Within r2SCAN+rVV10, CdK6O4 (P63mc) is found to have a cell volume V (22 atoms) of 420.9 Å³.

MgGd4Ru (F-43m) was studied in PBE+U, where its cell volume V (96 atoms) equals 2696 Å³.